r2SCAN+rVV10 gives orthorhombic Sr$_3$Pd$_2$Sb$_3$ in Cmcm a palladium electric field gradient (V$_{zz}$) of 4.45 ×10²¹ V/m², a palladium electric field gradient (EFG) asymmetry parameter of 0.62, a magnitude of the Pd quadrupole coupling constant of 71.0 MHz and a highest NQR transition frequency for Pd of 20.0 MHz.
r2SCAN+rVV10 predicts that monoclinic Sr$_6$Se$_5$S in C2/m has a sulfur electric field gradient (V$_{zz}$) of 0.029 ×10²¹ V/m², a sulfur electric field gradient (EFG) asymmetry parameter of 0.10, a magnitude of the S quadrupole coupling constant of 0.049 MHz and a highest NQR transition frequency for S of 0.025 MHz.
r2SCAN+rVV10 predicts that monoclinic BaTeSe in C2 has a tellurium electric field gradient (V$_{zz}$) of 88.5 ×10²¹ V/m², a tellurium electric field gradient (EFG) asymmetry parameter of 0.09, a selenium electric field gradient (V$_{zz}$) of 50.2 ×10²¹ V/m² and a selenium electric field gradient (EFG) asymmetry parameter of 0.15.
r²SCAN predicts that orthorhombic LaSc$_4$S$_6$ in Cmcm has a lanthanum electric field gradient (V$_{zz}$) of 12.9 ×10²¹ V/m², a lanthanum electric field gradient (EFG) asymmetry parameter of 0.58, a magnitude of the La quadrupole coupling constant of 64.2 MHz and a highest NQR transition frequency for La of 13.3 MHz.
r²SCAN gives orthorhombic Ni$_6$RhCu in Fmmm a rhodium electric field gradient (V$_{zz}$) of 1.91 ×10²¹ V/m², a rhodium electric field gradient (EFG) asymmetry parameter of 0.87, a copper electric field gradient (V$_{zz}$) of 0.97 ×10²¹ V/m², a copper electric field gradient (EFG) asymmetry parameter of 0.65, a magnitude of the Cu quadrupole coupling constant of 5.14 MHz and a highest NQR transition frequency for Cu of 2.75 MHz.
r2SCAN+rVV10 predicts that monoclinic K$_3$Na$_2$TlBr$_6$ in C2/m has a sodium electric field gradient (V$_{zz}$) of 0.156 ×10²¹ V/m², a sodium electric field gradient (EFG) asymmetry parameter of 0.64, a magnitude of the Na quadrupole coupling constant of 0.393 MHz, a highest NQR transition frequency for Na of 0.210 MHz, a thallium electric field gradient (V$_{zz}$) of -3.61 ×10²¹ V/m² and a thallium electric field gradient (EFG) asymmetry parameter of 0.61.
r²SCAN predicts that monoclinic Bi$_2$MgO$_5$ in P2$_1$/c has a magnesium electric field gradient (V$_{zz}$) of -1.86 ×10²¹ V/m², a magnesium electric field gradient (EFG) asymmetry parameter of 0.76, a magnitude of the Mg quadrupole coupling constant of 8.93 MHz and a highest NQR transition frequency for Mg of 2.46 MHz.
r²SCAN gives monoclinic KAu$_2$F$_7$ in C2/c a potassium electric field gradient (V$_{zz}$) of 1.21 ×10²¹ V/m², a potassium electric field gradient (EFG) asymmetry parameter of 0.30, a magnitude of the K quadrupole coupling constant of 1.77 MHz and a highest NQR transition frequency for K of 0.899 MHz.
r²SCAN gives orthorhombic VSb$_2$ (vanadium diantimonide) in Fddd a vanadium electric field gradient (V$_{zz}$) of 1.34 ×10²¹ V/m², a vanadium electric field gradient (EFG) asymmetry parameter of 0.93, a magnitude of the V quadrupole coupling constant of 1.68 MHz and a highest NQR transition frequency for V of 0.328 MHz.
r2SCAN+U predicts that rhombohedral K$_2$TlNi$_3$F$_{12}$ in R$\bar{3}$m has a potassium electric field gradient (V$_{zz}$) of -0.24 ×10²¹ V/m², a potassium electric field gradient (EFG) asymmetry parameter of 0.00, a magnitude of the K quadrupole coupling constant of 0.347 MHz, a highest NQR transition frequency for K of 0.173 MHz and a thallium electric field gradient (EFG) asymmetry parameter of 0.00.
r²SCAN gives monoclinic CuGa(SO$_4$)$_2$ in C2/m a copper electric field gradient (V$_{zz}$) of -7.50 ×10²¹ V/m², a copper electric field gradient (EFG) asymmetry parameter of 0.29, a magnitude of the Cu quadrupole coupling constant of 39.9 MHz, a highest NQR transition frequency for Cu of 20.2 MHz, a gallium electric field gradient (V$_{zz}$) of 1.12 ×10²¹ V/m² and a gallium electric field gradient (EFG) asymmetry parameter of 0.30.
r²SCAN predicts that monoclinic Y$_2$GeRuO$_8$ in C2 has a germanium electric field gradient (V$_{zz}$) of -5.78 ×10²¹ V/m², a germanium electric field gradient (EFG) asymmetry parameter of 0.00, a magnitude of the Ge quadrupole coupling constant of 27.4 MHz, a highest NQR transition frequency for Ge of 4.57 MHz, a ruthenium electric field gradient (V$_{zz}$) of 13.5 ×10²¹ V/m² and a ruthenium electric field gradient (EFG) asymmetry parameter of 0.16.
r2SCAN+rVV10 gives Na2SrI4 in Imma a strontium electric field gradient (V$_{zz}$) of -1.85 ×10²¹ V/m², a strontium electric field gradient (EFG) asymmetry parameter of 0.58, a magnitude of the Sr quadrupole coupling constant of 13.7 MHz and a highest NQR transition frequency for Sr of 2.21 MHz.
r²SCAN predicts that orthorhombic Sr$_6$Zn$_5$In in Cmmm has an indium electric field gradient (V$_{zz}$) of -2.12 ×10²¹ V/m², an indium electric field gradient (EFG) asymmetry parameter of 0.41, a magnitude of the In quadrupole coupling constant of 39.5 MHz and a highest NQR transition frequency for In of 6.49 MHz.
r2SCAN+rVV10 gives hexagonal K$_6$MnTe$_4$ in P6$_3$mc a manganese electric field gradient (V$_{zz}$) of 0.086 ×10²¹ V/m², a manganese electric field gradient (EFG) asymmetry parameter of 0.00, a magnitude of the Mn quadrupole coupling constant of 0.684 MHz and a highest NQR transition frequency for Mn of 0.205 MHz.
r²SCAN gives dolomite-type barium titanium borate in R$\bar{3}$ an oxygen electric field gradient (V$_{zz}$) of -5.78 ×10²¹ V/m², an oxygen electric field gradient (EFG) asymmetry parameter of 0.96, a magnitude of the O quadrupole coupling constant of 3.58 MHz and a highest NQR transition frequency for O of 0.953 MHz.